At the r2SCAN with spin-orbit coupling, self-consistent level, CaMn₂TeCl₄ in P-3m1 shows a MCA constant K from self-consistent r2SCAN calculations of -0.13 MJ/m³ and a MCA energy per magnetic atom calculated self-consistently with r²SCAN of -0.095 meV.

At the r2SCAN with spin-orbit coupling, self-consistent level, HfMnP in Pnma shows a MCA constant K from self-consistent r2SCAN calculations of 0.42 MJ/m³.